{"compound": "Al2MgO4 spinel", "system": "at 300 K", "method": "r²SCAN", "median free path (heat carriers) [nm]": 87, "median speed (heat carriers) [km/s]": 5.8, "median lifetime (heat carriers) [ps]": 13}